formula & space group & system & theory & remark & result \\
\hline
AgBaP & P6_3/mmc & n-type conduction & HSE06 with spin–orbit coupling & - & (S²σ/τ)_max at room temperature subject to abs(S) ≥ 100 μV/K 11 ×10¹⁰ W/(m K² s) \\
ZnMoHf2 & P4/mmm & - & r2SCAN & - & shortest Hf–Mo distance 2.86 Å; shortest Hf–Zn distance 2.86 Å \\
ZnIr2LaCa & Imm2 & - & r2SCAN & - & electric field gradient Vzz at Ca -3.73 ×10²¹ V/m²; Ca quadrupolar asymmetry parameter ηQ 0.84; magnitude of CQ(Ca) 3.68 MHz; highest Ca NQR frequency 0.728 MHz; electric field gradient Vzz at La -12.9 ×10²¹ V/m²; La quadrupolar asymmetry parameter ηQ 0.51 \\
Ca2GaNbO6 & I4/m & - & PBEsol & doubtful & me* 2.30 m_e \\
AmNiAtO6 & P312 & - & r2SCAN+U & - & electric field gradient Vzz at Ni 0.00 ×10²¹ V/m²; electric field gradient Vzz at At -3.46 ×10²¹ V/m²; At quadrupolar asymmetry parameter ηQ 0.00; electric field gradient Vzz at O -8.28 ×10²¹ V/m²; O quadrupolar asymmetry parameter ηQ 0.75; magnitude of CQ(O) 5.13 MHz \\
ordered Mo0.75W0.25O3 & P1 & (001) in-plane biaxial strain of +1.5% & r2SCAN & - & total (electronic + ionic) dielectric constant 19.4 \\
Pd4P & I4_1/a & - & mBEEF & doubtful: it includes the strain energy of another functional's geometry & E_form -0.43 eV per atom \\
Fe5Ga & P-3m1 & - & PET-OMat-S (machine-learned potential) & - & B0 132 GPa \\
GaCu3Ba4 & Pmm2 & - & r2SCAN & - & electric field gradient Vzz at Ga 4.36 ×10²¹ V/m²; Ga quadrupolar asymmetry parameter ηQ 0.91; magnitude of CQ(Ga) 18.0 MHz; highest Ga NQR frequency 10.2 MHz \\
Co2TiGe & P4_2/mmc & - & r2SCAN & - & volume per atom 12.5 Å³ per atom \\
U3O8 & Cmmm & (100) surface, 3.5 Å thick layer & r2SCAN & doubtful: the cell isn't fully relaxed & surface formation energy 0.76 J/m² \\
BiLa4AsSe2 & P2/m & - & r2SCAN+rVV10 & - & interband contribution to ε2 at 0.5 eV 13; interband contribution to ε2 at 0.75 eV 5.8; interband contribution to ε2 at 1 eV 2.7; interband contribution to ε2 at 1.25 eV 1.4; interband contribution to ε2 at 1.5 eV 1.2; interband contribution to ε2 at 2 eV 4.3 \\
ZnIrCo2 & P4/mmm & - & r2SCAN & - & lowest ω_opt(Γ) (< 0 if imaginary) 135.2 cm-1 \\
C12H30N8O6Pt & P-1 & - & r2SCAN+rVV10 shifted to the HSE06 gap & - & absorption threshold for vertical transitions at α = 1 μm⁻¹ 3.73 eV; calculated absorption onset relative to the band gap 0.12 eV; absorption threshold for vertical transitions at α = 10 μm⁻¹ 3.74 eV; linear absorption coefficient (direct transitions, 589 nm) 0.00 per μm; ideal solar cell efficiency for a 0.5 μm thick absorber with direct absorption only 0.4 % \\
CuZnF6 & R-3 & - & r2SCAN & - & ρ × λ (worst axis) 39.9 ×10⁻¹⁶ Ω m²; spin polarization P of the electric current 100 % \\
Co3Nb & R-3m & - & PBEsol & - & volume per atom 11.6 Å³ per atom \\